[r2SCAN] Sc2Ag3Ge3 (space group Imma): cell volume (Z = 8) = 1168 Å³
[GAM] YAlGe (space group P-6m2) (remark: doubtful: it relaxed to a cell whose proportions differ from the given one's by over 8%): unit cell volume (3 atoms) = 59.03 Å³